DFT results

compound  symmetry  theory  result  experimental value
Ta2Co  I4/mcm  HSE03  calculated bandgap 0.00 eV  band gap = 0 eV (C16, a metal, no gap)
Bi₂Ti₂O₇ (bismuth pyrotitanate)  P3₁  r2SCAN with spin-orbit coupling  spin splitting at the top of the valence band with the r2SCAN meta-GGA 13 meV; VBM k-linear spin-splitting strength (r2SCAN+SOC) 0.05 eV Å; Rashba character of the spin texture around the valence band maximum in r²SCAN 4 %; r²SCAN VB-edge uniaxial spin fraction 59 %; overall weight of one spin axis in the VB-edge spin texture with the r2SCAN meta-GGA 38 %  -